- non-crystalline C:H (81 at.% C and 19 at.% H, ρ = 2.482 g/cm³): r2SCAN+rVV10 (remark: a learned potential made the glass; this method failed its lab check; its conductivities tend to be low) 100 K thermal conductivity by the Allen-Feldman (AF) method 0.424 W/(m K), 150 K thermal conductivity by the Allen-Feldman (AF) method 0.777 W/(m K), 200 K thermal conductivity by the Allen-Feldman (AF) method 1.13 W/(m K), 250 K thermal conductivity by the Allen-Feldman (AF) method 1.44 W/(m K), 400 K thermal conductivity by the Allen-Feldman (AF) method 2.12 W/(m K), 500 K thermal conductivity by the Allen-Feldman (AF) method 2.40 W/(m K)
- amorphous Ge44Sb20Se36: r2SCAN+rVV10 (remark: a learned potential made the glass; this method failed its lab check; its conductivities tend to be low) 600 K thermal conductivity by the Allen-Feldman (AF) method 0.189 W/(m K)
- non-crystalline Al26Sr8.9Hf2.8Si2.8O59.3: r2SCAN+rVV10 (remark: a learned potential made the glass; this method failed its lab check; its conductivities tend to be low) 100 K thermal conductivity by the Allen-Feldman (AF) method 0.411 W/(m K), 150 K thermal conductivity by the Allen-Feldman (AF) method 0.587 W/(m K), 200 K thermal conductivity by the Allen-Feldman (AF) method 0.715 W/(m K), 250 K thermal conductivity by the Allen-Feldman (AF) method 0.809 W/(m K), 400 K thermal conductivity by the Allen-Feldman (AF) method 0.965 W/(m K), 500 K thermal conductivity by the Allen-Feldman (AF) method 1.02 W/(m K)
- non-crystalline germanium-silicon-antimony-tellurium (28 at.% Ge, 6 at.% Si, 7 at.% Sb and 59 at.% Te): r2SCAN+rVV10 (remark: a learned potential made the glass; this method failed its lab check; its conductivities tend to be low) 600 K thermal conductivity by the Allen-Feldman (AF) method 0.143 W/(m K)
- non-crystalline Si16.7Ti8.3Zr8.3O66.7: r2SCAN+rVV10 (remark: a learned potential made the glass; this method failed its lab check; its conductivities tend to be low) 600 K thermal conductivity by the Allen-Feldman (AF) method 0.960 W/(m K)
- non-crystalline Ti19.8Bi16.2O64: r2SCAN+rVV10 (remark: a learned potential made the glass; this method failed its lab check; its conductivities tend to be low) 100 K thermal conductivity by the Allen-Feldman (AF) method 0.345 W/(m K), 150 K thermal conductivity by the Allen-Feldman (AF) method 0.496 W/(m K), 200 K thermal conductivity by the Allen-Feldman (AF) method 0.608 W/(m K), 250 K thermal conductivity by the Allen-Feldman (AF) method 0.689 W/(m K), 400 K thermal conductivity by the Allen-Feldman (AF) method 0.820 W/(m K), 500 K thermal conductivity by the Allen-Feldman (AF) method 0.860 W/(m K)
- amorphous In50Sn29Al21 oxide: r2SCAN+rVV10 (remark: a learned potential made the glass; this method failed its lab check; its conductivities tend to be low) 100 K thermal conductivity by the Allen-Feldman (AF) method 0.421 W/(m K), 150 K thermal conductivity by the Allen-Feldman (AF) method 0.566 W/(m K), 200 K thermal conductivity by the Allen-Feldman (AF) method 0.669 W/(m K), 250 K thermal conductivity by the Allen-Feldman (AF) method 0.743 W/(m K), 400 K thermal conductivity by the Allen-Feldman (AF) method 0.859 W/(m K), 500 K thermal conductivity by the Allen-Feldman (AF) method 0.895 W/(m K)
- non-crystalline In23.5Sn13.8O62.8: r2SCAN+rVV10 (remark: a learned potential made the glass; this method failed its lab check; its conductivities tend to be low) 100 K thermal conductivity by the Allen-Feldman (AF) method 0.441 W/(m K), 150 K thermal conductivity by the Allen-Feldman (AF) method 0.582 W/(m K), 200 K thermal conductivity by the Allen-Feldman (AF) method 0.681 W/(m K), 250 K thermal conductivity by the Allen-Feldman (AF) method 0.749 W/(m K), 400 K thermal conductivity by the Allen-Feldman (AF) method 0.854 W/(m K), 500 K thermal conductivity by the Allen-Feldman (AF) method 0.885 W/(m K)